DFT results

monoclinic V2CGe (C2/m) was studied in SevenNet-0 (machine-learned potential) (remark: doubtful), where its ΔEf equals -0.55 eV/atom.